DFT results

Formula & Symmetry & Method & Remark & Result \\
\hline
RuAsP & Pmn2_1 & DFT (r2SCAN) & signs depend on the cell's orientation & lattice-mediated part of the Pockels coefficient r33 0.60 pm/V; lattice-mediated part of the Pockels coefficient r13 1.41 pm/V; lattice-mediated part of the Pockels coefficient r23 0.74 pm/V; lattice-mediated part of the Pockels coefficient r51 0.34 pm/V; lattice-mediated part of the Pockels coefficient r42 0.03 pm/V \\
AgDyTe2 & P-42_1m & r²SCAN and r²SCAN+rVV10 & signs depend on the cell's orientation & lattice-mediated part of the Pockels coefficient r41 1.03 pm/V; lattice-mediated part of the Pockels coefficient r63 0.19 pm/V \\
WSe2 & P-6m2 & r²SCAN and r²SCAN+rVV10 & signs depend on the cell's orientation & lattice-mediated part of the Pockels coefficient r22 0.09 pm/V \\
lutetium carbodiimide (Lu2(CN2)3) & R32 & DFT (r2SCAN) & signs depend on the cell's orientation & lattice-mediated part of the Pockels coefficient r11 -2.07 pm/V; lattice-mediated part of the Pockels coefficient r41 0.11 pm/V \\